Calculated properties

Within r2SCAN, a (100)-oriented surface of PdBe2O3 [P4_2/mmc, No. 131] (remark: may be polar) is found to have a surface energy of 1.43 J/m².
A (11-20)-oriented surface of In2VZr3C2 [P3m1, No. 156] (6.5 Å film) was studied in MACE-MPA-0 (machine-learned potential), where its surface energy equals 1.77 J/m².
The (110) surface of Cu2SiSeTe2 [Cmc21] (12.1 Å film) was studied in PET-OMat-S+D3(BJ) (machine-learned potential), where its surface energy equals 0.45 J/m².
Within SevenNet-0+D3(BJ) (machine-learned potential), a (110)-oriented surface of CsBr2 [I4/mmm, No. 139] (13.8 Å film) is found to have a surface energy of 0.12 J/m².
A (11-20)-oriented surface of Mo2V3 [R-3m, No. 166] (4.2 Å film) was studied in MS-B86bl (remark: doubtful: it includes the strain energy of another functional's geometry), where its surface energy equals 2.88 J/m².
Within r2SCAN+rVV10, a (013)-oriented surface of ordered Hg0.25Zn0.75Sb2 [P2_1, No. 4] (remark: may be polar) is found to have a surface energy of 0.51 J/m².
A (20-1)-oriented surface of ZnBe3Mn12Nb8 [P2/m, No. 10] (no spin) was studied in PBEsol, where its surface energy equals 3.26 J/m².
A (10-11)-oriented surface of Bi4Pb3O9 [R3, No. 146] was studied in r2SCAN (remark: may be polar), where its surface energy equals 0.27 J/m².